Ca8InGa2 (Immm) was studied in r2SCAN, where its magnetisation equals 0.020 T and its spin polarisation at Fermi level equals 37 %.

Within r2SCAN, NbVRh (Imma) is found to have a field gradient Vzz (Nb) of 1.05 ×10²¹ V/m², a field gradient's asymmetry (Nb) of 0.43, a quadrupole coupling size (Nb) of 8.11 MHz, a highest NQR line (Nb) of 1.33 MHz, a field gradient Vzz (V) of -1.27 ×10²¹ V/m² and a field gradient's asymmetry (V) of 0.90.

Within r2SCAN+U, ilmenite NiTiO3 (R-3) (at 600 K) is found to have a median free path (heat carriers) of 26 nm, a median speed (heat carriers) of 4.1 km/s and a median lifetime (heat carriers) of 4.9 ps.

Within r2SCAN+U, Na4CrSbO6 (C2) is found to have a gap slope with pressure of 36.3 meV/GPa, a computed gap slope with log volume of -3.67 eV, a computed least direct gap slope with log volume of -3.69 eV, a log moment slope with log volume of 0.11 and a hydrostatic bulk modulus of 101 GPa.